We ran r2SCAN+U on Co1 K4 O8 P2 [C2/m] and found that its per-atom electron population of the occupied O(2p) states is 5.1 and its O 2p-band center vs. VBM (occupied states) is -2.93 eV.
When O1 Sc3 Zn1 [P6$_{3}$/m] is calculated with r2SCAN, the per-atom electron population of the occupied Sc(3d) states is 1.9, the E$_{F}$-referenced center of mass of the occupied Sc 3d partial DOS is -1.73 eV, the per-atom electron population of the occupied Zn(3d) states is 9.9, the E$_{F}$-referenced center of mass of the occupied Zn 3d partial DOS is -6.90 eV, the per-atom electron population of the occupied O(2p) states is 5.0 and the E$_{F}$-referenced center of mass of the occupied O 2p partial DOS is -6.55 eV.
We ran r2SCAN on In3 Sb3 Sc10 [P$\bar{6}$2m] and found that its per-atom electron population of the occupied Sb(5s) states is 1.5, its E$_{F}$-referenced center of mass of the occupied Sb 5s partial DOS is -10.17 eV, its per-atom electron population of the occupied Sb(5p) states is 3.9 and its E$_{F}$-referenced center of mass of the occupied Sb 5p partial DOS is -3.37 eV.
We ran r2SCAN on Ga1 Nb1 Zr2 [P4/mmm] and found that its per-atom electron population of the occupied Ga(4p) states is 2.3 and its E$_{F}$-referenced center of mass of the occupied Ga 4p partial DOS is -2.16 eV.
We ran r2SCAN on K3Sr2PtO6 [C2/m] and found that its per-atom electron population of the occupied K(3p) states is 5.9, its K 3p-band center vs. VBM (occupied states) is -13.34 eV, its per-atom electron population of the occupied Pt(5d) states is 7.4, its Pt 5d-band center vs. VBM (occupied states) is -4.11 eV, its per-atom electron population of the occupied O(2p) states is 5.1 and its O 2p-band center vs. VBM (occupied states) is -2.17 eV.
When Cu10 In1 La1 [Pmmm] is calculated with r2SCAN, the per-atom electron population of the occupied La(5d) states is 2.5, the E$_{F}$-referenced center of mass of the occupied La 5d partial DOS is -3.01 eV, the per-atom electron population of the occupied La(4f) states is 0.2, the E$_{F}$-referenced center of mass of the occupied La 4f partial DOS is -2.35 eV, the per-atom electron population of the occupied Cu(3d) states is 9.8 and the E$_{F}$-referenced center of mass of the occupied Cu 3d partial DOS is -3.21 eV.
When I1 La1 N2 Th1 [P2$_{1}$/m] is calculated with r2SCAN+rVV10, the per-atom electron population of the occupied La(5d) states is 1.6, the La 5d-band center vs. VBM (occupied states) is -2.14 eV, the per-atom electron population of the occupied La(4f) states is 0.2, the La 4f-band center vs. VBM (occupied states) is -1.16 eV, the per-atom electron population of the occupied Th(6d) states is 2.0 and the Th 6d-band center vs. VBM (occupied states) is -2.55 eV.
When MgMn4O4F6 [P1] is calculated with r2SCAN+U, the per-atom electron population of the occupied Mn(3d) states is 4.9, the Mn 3d-band center vs. VBM (occupied states) is -3.13 eV, the per-atom electron population of the occupied O(2p) states is 5.1, the O 2p-band center vs. VBM (occupied states) is -3.01 eV, the per-atom electron population of the occupied F(2p) states is 5.7 and the F 2p-band center vs. VBM (occupied states) is -3.85 eV.
When Li8 Np1 O6 [R$\bar{3}$] is calculated with r2SCAN+U, the per-atom electron population of the occupied Np(6d) states is 1.6, the Np 6d-band center vs. VBM (occupied states) is -4.09 eV, the per-atom electron population of the occupied Np(5f) states is 3.8, the Np 5f-band center vs. VBM (occupied states) is -0.88 eV, the per-atom electron population of the occupied O(2p) states is 5.2 and the O 2p-band center vs. VBM (occupied states) is -3.14 eV.
When C$_{6}$H$_{20}$N$_{3}$O$_{8}$P [P2$_{1}$] is calculated with r2SCAN+rVV10, the per-atom electron population of the occupied C(2p) states is 2.7, the C 2p-band center vs. VBM (occupied states) is -4.88 eV, the per-atom electron population of the occupied H(1s) states is 0.5, the H 1s-band center vs. VBM (occupied states) is -6.10 eV, the per-atom electron population of the occupied P(3p) states is 1.1 and the P 3p-band center vs. VBM (occupied states) is -4.58 eV.
When Mg2Cu5Ga4 [Fmmm] is calculated with r2SCAN, the per-atom electron population of the occupied Cu(3d) states is 9.7, the E$_{F}$-referenced center of mass of the occupied Cu 3d partial DOS is -3.57 eV, the per-atom electron population of the occupied Ga(4s) states is 1.3, the E$_{F}$-referenced center of mass of the occupied Ga 4s partial DOS is -6.90 eV, the per-atom electron population of the occupied Ga(4p) states is 2.8 and the E$_{F}$-referenced center of mass of the occupied Ga 4p partial DOS is -3.57 eV.
When Ba2CaCuV2F14 [C2/c] is calculated with r2SCAN+U, the per-atom electron population of the occupied F(2p) states is 5.7 and the F 2p-band center vs. VBM (occupied states) is -4.72 eV.